First-principles data

| crystal | symmetry | theory | remark | total spin moment [μB per formula unit] |
|---|---|---|---|---|
| Mn1 Pd2 | #71 | r²SCAN | - | 0.00 |
| hexagonal antiperovskite Ba3SbN | #194 | r²SCANh | - | 0.00 |
| Ag1 Fe4 Mn1 Se8 | #216 | HSE06 | not the ground state | 16.00 |
| Ca2 Ga1 Zn1 | #11 | r²SCAN | - | 0.00 |
| beta-lithium aluminate | - | r²SCAN | - | 0.00 |
| Co7 Fe2 Pt3 | #12 | SOGGA | another spin order may be lower | 18.97 |
| S3 Se5 Ti3 V1 | #156 | BEEF-vdW | another spin order may be lower | 0.97 |
| O8 Pb1 Si2 Zr1 | #13 | r²SCAN+rVV10 | - | 0.00 |
| KCoCl4 | C2/c | r²SCAN | - | 0.00 |
| CdCl2-type NiI2 | R-3m | rev-vdW-DF2 | not the ground state | 1.98 |
| Cr4 Ge1 Mn3 S5 Se3 Zn2 | #157 | r²SCAN | - | 28.94 |
| Ag1 H1 Li3 | #221 | r²SCAN | - | 0.00 |
| F6 In1 Mn1 V1 | #149 | PBEsol+U | another spin order may be lower | 7.00 |
| Co3 Pt2 Rh1 | #10 | TASK | another spin order may be lower | 8.13 |
| Co2 Ga6 Zr3 | #59 | PBE | - | 0.00 |
| Ni6 O7 | #2 | r²SCAN+U | the magnetic order is undecided | 0.00 |
| Co4 Mn3 Pd1 | #115 | MVS | another spin order may be lower | 2.95 |
| Al2 Fe2 Pd1 Rh1 Ti2 | #115 | v2-sregTM | doubtful; another spin order may be lower | 0.97 |
| Co2 Fe4 Pd1 | #107 | HSE06 | another spin order may be lower | 15.80 |
| VNbO4 | I-4m2 | PBE | another spin order may be lower | 1.87 |
| NiVF4 | Cmmm | r²SCAN+U | - | 1.00 |
| Co2 Ga1 Ge2 | #164 | r²SCAN | - | 0.00 |
| In3SeS2 | Cm | r²SCAN+rVV10 | - | 0.00 |
| Ba3 O11 Te4 | #2 | r²SCAN+rVV10 | - | 0.00 |
| YIn3S6 | P21/m | r²SCAN | - | 0.00 |
| D03 Mn3Ga | - | OFR2 | - | 0.01 |
| Co1 Hf2 Pd1 | #12 | r²SCAN | - | 0.00 |
| Sc3HfP4 | Cmmm | r²SCAN | - | 0.00 |
| Mg16 Nb31 O96 Ta1 | #1 | r²SCAN | - | 0.00 |
| Al7 Cu8 Nb1 O16 | #166 | B3LYP | - | 0.00 |
| Al1 Cs1 Po1 Te1 | #69 | HSEsol | - | 0.00 |
| Ti4VGa5 | P4/mmm | r²SCAN | - | 0.00 |